Computed values

Formula  Symmetry  System  Functional  Remark  Result  lab value
Al2Se3  P3m1  -  HSE06  -  calculated smallest direct band-gap energy E_g,dir 2.66 eV; calculated E_g (with SOC) 2.10 eV  Al2Se3 (wurtzite, P63mc): band gap = 3.1 eV (298 K)
Cu2ZnAlTe4  I-42m, #121  -  r2SCAN+rVV10  -  NN Cu–Te separation 2.55 angstrom; NN Zn–Te separation 2.62 angstrom; NN Al–Te separation 2.63 angstrom  -
monolayer PtTe2 on Sb(01-12)  -  -  r2SCAN+rVV10 with HSE06 band edges  this method failed a lab check: a barrier's change between two contacts, against spectra  Schottky barrier height for electrons 0.544 eV; Schottky barrier height for holes 0.107 eV  -
Bi2Ti2O7  C2/m, #12  Bi(Ti) defect, at the allowed chemical potentials that minimize its formation energy  r2SCAN with HSE06 band edges  further charges may be stable  defect formation energy ΔH_D,q (q = +1, E_F = E_V) 0.69 eV; defect formation energy ΔH_D,q (q = -1, E_F = E_V) 2.62 eV  -
Ti4CSb2N  P-3m1  -  PBEsol  -  formation energy per atom -0.99 eV atom⁻¹  -
Y5Co2Ag2  P-1, #2  -  r2SCAN  -  electronic density of states at the Fermi level N(E_F) 0.82 per eV per atom  -
HfZrO4  Cmmm  -  r2SCAN  -  principal component of the electric field gradient at the hafnium site 17.7 ×10²¹ V/m²; Hf quadrupolar asymmetry parameter η_Q 0.68; size of the Hf NMR quadrupolar coupling C_Q 1438 MHz; highest pure quadrupole resonance frequency of hafnium 293 MHz; principal component of the electric field gradient at the zirconium site 6.41 ×10²¹ V/m²; Zr quadrupolar asymmetry parameter η_Q 0.83  -
AgLu2AsSe2  I-4m2, #119  -  PET-OMAD-S (machine-learned potential)  -  formation energy per atom -0.84 eV atom⁻¹  -
KFe(SO4)2·H2O  P21/m  -  r2SCAN+U and HSE06  -  frequency of the most intense IR-active phonon 1083 cm^-1; highest infrared intensity among the vibrational modes 1506 km/mol; combined IR intensity of all vibrational modes 11600 km/mol; maximum polar LO phonon wavenumber 3574 cm^-1  -
MgCdSe2  P3m1, #156  vanadium substitutional on magnesium, at the allowed chemical potentials that minimize its formation energy  r2SCAN+rVV10 with HSE06 band edges  -  defect formation energy ΔH_D,q (q = +3, E_F = E_V) 0.46 eV; defect formation energy ΔH_D,q (q = +2, E_F = E_V) -0.06 eV; defect formation energy ΔH_D,q (q = +1, E_F = E_V) -0.25 eV; defect formation energy ΔH_D,q (q = 0, E_F = E_V) 1.21 eV; defect formation energy ΔH_D,q (q = -1, E_F = E_V) 4.49 eV  -
spinel Lu2FeS4  -  -  r2SCAN  -  energy above the convex hull 49 meV per atom; atomization energy per atom 5.36 eV atom⁻¹; density 5.64 g cm⁻³  -
Ag3SbF12  P-1  (1-10) surface, ending in F over F and F, from the bulk band edges  HSE06  -  VBM depth below vacuum 8.93 eV  -